Calculated properties

| compound | space group | case | functional | remark | result |
|---|---|---|---|---|---|
| Hf4InC2P | P-6m2 | - | r2SCAN meta-GGA | - | principal EFG component Vzz at the In site -26.0 ×10²¹ V/m²; asymmetry parameter η of the In EFG tensor 0.00; In NQCC (absolute value) 486 MHz; highest-frequency In NQR line 80.9 MHz; principal EFG component Vzz at the C site 0.25 ×10²¹ V/m²; asymmetry parameter η of the C EFG tensor 0.00 |
| tetragonal RbK4CuO2Te | #123 | - | GGA-PBEsol | - | bulk modulus 24 GPa |
| tetragonal Mo2B(211) on cubic Ge(100), fit 2 | - | - | r²SCAN+rVV10 | this method failed a lab check: work of separation | work of separation 2.64 J/m2 |
| rhombohedral La3Zn3Si2Ge | #155 | - | r2SCAN meta-GGA | - | formation energy per atom -0.74 eV/atom |
| Ti2VSi3 | Amm2 | +1% biaxial strain in the (010) plane, other dimensions held | r2SCAN meta-GGA | - | theoretical band gap Eg 0.00 eV |
| BaErCuS3 | Cmcm | - | r²SCAN + spin-orbit coupling | - | thermopower S (undoped, T = 900 K) -421 μV/K |
| β-Ni2As2O7 | - | - | r²SCAN+U | - | avg. Bader vol. (Ni) 9.7 Å^3; avg. Bader vol. (As) 7.0 Å^3; avg. Bader vol. (O) 13.5 Å^3 |
| monoclinic Cu3SnP7 | #11 | - | r²SCAN shifted to the HSE06 gap | - | principal refractive index at 589 nm (axis nearly normal to the ab plane) 4.68; index of refraction at 589 nm along a principal axis tilted 8° from a 4.86; index of refraction along b at a wavelength of 589 nm 5.56 |
| La4GeSb2Se | P2/m | (001) surface, ending in half a plane of GeSe over 2 La | r²SCAN+rVV10 | - | E_vac − EF 4.36 eV |
| tetragonal SeO2 | #135 | electron carriers | HSE06 + spin-orbit coupling | - | maximum S²σ/τ at 300 K 10 ×10¹⁰ W/(m K² s); maximum S²σ/τ at 600 K 20 ×10¹⁰ W/(m K² s); maximum S²σ/τ at 900 K 29 ×10¹⁰ W/(m K² s) |
| monoclinic Ba2B5O9(OH) | #14 | - | r2SCAN meta-GGA | - | Ba 5p PDOS per atom integrated over occupied states 5.9; mean energy of the filled barium 5p states measured from the valence band edge -10.06 eV; H 1s PDOS per atom integrated over occupied states 0.3; mean energy of the filled hydrogen 1s states measured from the valence band edge -6.20 eV; B 2p PDOS per atom integrated over occupied states 1.1; mean energy of the filled boron 2p states measured from the valence band edge -5.11 eV |
| tetragonal TiAl(110) on monoclinic Li3TaO4(010) | - | - | r²SCAN+rVV10 | - | shortest interfacial contact distance 1.94 Å; interface dipole 1.58 eV |
| tetragonal LaNiRhSbAs | #129 | - | r2SCAN meta-GGA | - | modulus of the Rh atomic spin moment with SO coupling 0.28 μ_B; total spin magnetic moment with spin-orbit coupling 0.28 μB per formula unit |
| Rb2AgAuTe2 | P-6m2 | on the lattice of K2AgAuTe2 | N12 | - | DOS within ~0.2 eV of EF 0.030 states/eV per atom |
| hexagonal Hf4C2SbP | #187 | - | r2SCAN meta-GGA | - | real dielectric function ε1(633 nm) -0.46; dielectric loss factor ε″ at 633 nm wavelength 18 |
| orthorhombic Sr4ZnCd | #65 | - | AM05 | - | DOS within ~0.4 eV of EF 0.903 states/eV per atom |